Computed values

Compound & Symmetry & Functional & Remark & Result \\
\hline
NaPb$_2$Mn$_2$V$_3$O$_{12}$ & C2/c, No. 15 & r2SCAN+U & - & magnetic moment per formula unit 0.00 μB \\
ZnInGaTe4 & I-4 & r²SCAN & - & net magnetic moment 0.00 μB/formula unit \\
In$_6$W$_5$O$_{24}$ & P2, No. 3 & r²SCAN & - & net magnetic moment 0.00 μB/formula unit \\
Ra$_2$BiAcO$_6$ & Fm$\bar{3}$m, No. 225 & r2SCAN+rVV10 & - & total spin moment 0.00 μB per formula unit \\
HfTaGa$_6$ & P4/mmm, No. 123 & r2SCAN+rVV10 & - & magnetic moment per formula unit 0.00 μB \\
VMnC & P4/mmm, No. 123 & r²SCAN & - & total spin moment 0.00 μB per formula unit \\
Ca$_7$Sn$_3$O$_2$ & Cmmm, No. 65 & HSE06 & - & total magnetic moment 0.00 μB/formula unit \\
Ca$_6$La$_6$O$_3$(BO$_3$)$_7$F$_3$ & P$\bar{6}$, No. 174 & r²SCAN & - & total magnetic moment 0.00 μB/formula unit \\
KHBPO$_5$ & Cc, No. 9 & r²SCAN & - & magnetic moment 0.00 μB/formula unit \\
Ag$_5$MnBr$_{12}$ & C2/m, No. 12 & r2SCAN+rVV10 & - & total spin moment per formula unit 0.06 μB \\
KHgSn & C2/m, No. 12 & r2SCAN+rVV10 & - & net magnetic moment 0.00 μB per formula unit \\
CdCl2 & P-3m1 & r2SCAN+D4 & - & magnetic moment 0.00 μB per formula unit \\
cubic perovskite barium ruthenate & - & PBEsol & - & total spin moment per formula unit 1.44 μB \\
VTa$_2$NbO$_8$ & Pmmm, No. 47 & LDA & another spin order may be lower & magnetic moment per formula unit 2.22 μB \\
Rb$_3$Re$_2$O$_8$ & R$\bar{3}$m, No. 166 & r²SCAN & - & net magnetic moment 1.00 μB per formula unit \\
CoCu$_8$ & I4/mmm, No. 139 & r²SCAN & other calculations of this phase find no net moment & total magnetic moment 1.80 μB/formula unit \\
SrFe$_2$As$_2$ (Sr-122) & I4/mmm, No. 139 & r2SCAN+D3 & in its own antiferromagnetic order & net moment per formula unit 0.00 μB \\
Cs$_2$NaNpCl$_6$ & I4/m, No. 87 & r2SCAN+rVV10 & - & net magnetisation per formula unit 4.0 Bohr magnetons \\
In$_2$GeSe$_2$ & P$\bar{3}$m1, No. 164 & r2SCAN+rVV10 & - & total spin moment 0.00 μB per formula unit \\
Co2FeSbO6 & Pna21 & r2SCAN+U & - & total magnetic moment 0.00 μB per formula unit \\
Ge2Se3 & R-3m & r2SCAN+D4 & - & total magnetic moment 0.00 μB/formula unit \\
Eu$_2$Ti$_2$O$_7$ pyrochlore & - & r²SCAN & - & total magnetic moment 12.00 μB/formula unit \\
Hf$_4$FeCu & P4/mmm, No. 123 & r²SCAN & - & magnetic moment per formula unit 0.00 μB \\
Gd2Tl15Ge2 & R-3m & PBE+U & - & total spin moment per formula unit 0.00 μB \\
Rb$_2$NaLiTe$_2$ & Pccm, No. 49 & r2SCAN+rVV10 & - & magnetic moment 0.00 μB per formula unit \\
cubic Laves phase NdIr$_2$ & - & AM05+U & other calculations of this phase find no net moment & total spin moment 3.20 μB/formula unit \\
Heusler LuPd$_2$Pb & - & r²SCAN & - & magnetic moment 0.00 μB/formula unit \\
CaYAlO$_4$ (CALYO) & I4mm, No. 107 & r²SCAN & - & net magnetic moment 0.00 μB/formula unit \\
La$_5$AsTe$_3$ & P6$_3$/mcm, No. 193 & r²SCAN & - & total magnetic moment 0.00 μB per formula unit \\
Hf4Fe3Ir & P4/mmm & PBEsol & another spin order may be lower & net magnetic moment 0.82 μB/formula unit \\
CeCl2F & C2/c & r2SCAN+U & - & total magnetic moment 0.00 μB/formula unit \\
Hf$_5$MnFe$_4$ & P4/mmm, No. 123 & r2SCAN+rVV10 & - & total spin moment 0.45 μB/formula unit \\